crystal & space group & method & formation energy per atom [eV atom⁻¹] \\
\hline
C$_{4}$H$_{6}$HgN$_{8}$ & I4$_{1}$/a & r2SCAN+rVV10 & 0.13 \\
Ca$_{11}$ZnSb$_{9}$ & Iba2 & r2SCAN+rVV10 & -1.15 \\